Compound, Symmetry, Case, Method, Remark, Result
K13Cu15Te14, P3, -, HSE06+D3, -, cell volume per atom 26.5 Å3/atom
selenium(IV) oxide, Pmc21, "Au_{Se} (site 2 of 2), 1 in every 8 substituted", r2SCAN+D3(BJ), -, substitutional energy 3.82 eV
CuLi8, I4/mmm, -, DFT-r2SCAN, doubtful, cell volume per atom 17.7 Å3/atom
WRu3, Pmm2, -, DFT-r2SCAN, -, electronic density of states N(EF) with SO coupling 0.85 per eV per atom; atomization energy per atom with SOC 6.48 eV atom⁻¹
BaAu3Si, I4mm, -, OFR2, -, DOS within ~0.2 eV of EF 0.414 states/eV per atom
MnNp2I8, C2/m, -, r2SCAN+U+rVV10, -, computed lowest direct bandgap 1.58 eV
Ac3V2N6, I4/mmm, -, DFT-r2SCAN, -, E_f -1.42 eV atom⁻¹
MgHgS2, Cm, "(010) surface, 6.2 Å film", sX-LDA, -, computed energy band gap 2.41 eV
Ca2MgBiSb, Cmc21, -, r2SCAN+rVV10, -, average on-site force constant of Ca 58 N/m; average on-site force constant of Mg 75 N/m; average on-site force constant of Bi 80 N/m; average on-site force constant of Sb 89 N/m
ordered In0.5Ga0.5O(10-11), R-3m, a half-occupied layer of In termination above O, DFT-r2SCAN, -, outward shift δz of outer In atoms with respect to mid-slab 0.68 Å
Ba2AgZn3Ge4, P-4m2, -, DFT-r2SCAN, "metallic, and in good metals electrons carry most of the heat", Pugh's ratio B/G 1.68; longitudinal elastic wave velocity (vl) 4.08 km s⁻¹; transverse speed of sound 2.35 km s⁻¹; average sound velocity 2.61 km s⁻¹; Debye temperature (ΘD) 277 K; theoretical minimum κL 0.62 W/m·K
CuBiO3, -, "(001) slab, approximately 13 Å thick, indexed in the ordered unit cell, with Sb on the outermost Bi sites", HLE16, -, electron affinity χ 7.28 eV
AlVO4-type aluminum orthophosphate, -, -, DFT-r2SCAN, -, effective mass of electrons 0.50 m_0
Sr6YRh(BO3)6(31-42), R-3, "Sr (out of Sr2BO) termination above O, a half-occupied layer of O, a half-occupied layer of O, SrBO (out of Sr2BO) and SrB2O3", DFT-r2SCAN, -, occupied surface-state level above the bulk VBM 0.63 eV; empty surface state depth below EC 0.85 eV; isotropic part of the surface stress tensor (positive for tension) 0.0 N/m
platinum monoboride, I4/mmm, -, DFT-r2SCAN, -, ε2 at 3 eV excluding the intraband (Drude) term 17; ε2 at 5 eV excluding the intraband (Drude) term 9.8
Y2Ni4AuGe3, P-4m2, -, DFT-r2SCAN, -, cell volume per atom 16.2 Å3/atom
CaVO3, P-1, -, r2SCAN+U, -, electron density-of-states effective mass 4.7 m_0; Nc at 300 K 2.6e+20 per cm³; energy separation to the next conduction band of the same spin 0.10 eV; energy of the opposite-spin conduction band minimum above the CBM 0.75 eV; effective mass of a hole (m*h) 6.1 m_0; effective hole mass for density of states calculations 5.6 m_0
Tl2Si2O5, Pbcn, -, HSEsol, -, E_f -2.21 eV atom⁻¹
CaNi4Au8, I4/mmm, -, DFT-r2SCAN, -, G-modulus 40.8 GPa; elastic modulus 110 GPa; Poisson ratio (ν) 0.34; calculated density 14.5 g/cm3; universal anisotropy index A^U 0.42
La2Pd3Si5, Ibam, -, DFT-r2SCAN, -, volume-normalised absorption cross-section of a small spherical particle in water over 400–700 nm 15 μm²/μm³; volume-normalised absorption cross-section of a small spherical particle in water over 700–1350 nm 6.3 μm²/μm³
alpha-PbO2-type magnesium difluoride, -, -, DFT-PBEsol, -, E − E_rutile 7.35 meV/atom
Ca2SnS4, Pnma, -, r2SCAN and r2SCAN+rVV10, -, highest polar LO phonon frequency 406 cm-1
NH4(C2HO4)(C2H2O4)·2H2O, P-1, -, r2SCAN+rVV10, -, electric field gradient (EFG) Vzz at nitrogen nuclei 0.37 ×10²¹ V/m²; ηQ(N) 0.68; absolute value of the nuclear quadrupole coupling constant of nitrogen 0.181 MHz; position of the highest-frequency peak in the nitrogen NQR spectrum 0.166 MHz
KFe(CO3)2, R-3, -, r2SCAN+U shifted to the HSE06 gap, -, long-wavelength index of refraction 1.74; high-frequency relative permittivity 3.01; RI at 589 nm 1.78; long-wavelength birefringence 0.232; optical birefringence at 589 nm 0.261; Abbe no. 18